compound; space group; system; theory; calculated band gap [eV]
Zn4SSeTe2; Cm, #8; ε_[010] = -3%, uniaxial; DD-r²SCANH; 1.49
MnP3; Pnma, #62; -; HSE06 hybrid DFT; 0.00